When YAu4Ag2 (space group I4/mmm) is calculated with PET-MAD-S 1.6 (machine-learned potential), the frequency of the lowest Γ-point optical mode (negative values denote imaginary frequencies) is 46.02 1/cm.
We ran r²SCAN+rVV10 on Cd(0001) bonded to B-terminated AlB2(0001) and found that its interfacial cleavage energy is 1.16 J m-2, its adhesion work (no more than twice the surface energy of the metal) is 0.92 J m-2, its Young's contact angle is 0 ° and its interfacial distance is 2.46 angstrom.
We ran r²SCAN+rVV10 on amorphous indium magnesium oxide (Mg/(In+Mg) = 0.1) (remark: a learned potential made the glass) and found that its Cahill minimum lattice thermal conductivity at 300 K is 0.90 W m-1 K-1, its Cahill minimum lattice thermal conductivity κ_min at high temperature is 1.0 W m-1 K-1, its P-wave velocity VP is 5.05 km/s and its transverse elastic wave velocity is 2.51 km/s.
When Fe6Ni2Al (space group R-3) is calculated with r2SCAN meta-GGA, the calculated density is 7.60 g/cm³, the decomposition energy ΔEd (compound minus competing phases) is 94 meV/atom, the atomization energy per atom is 4.64 eV atom⁻¹ and the D(EF) is 0.77 per eV per atom.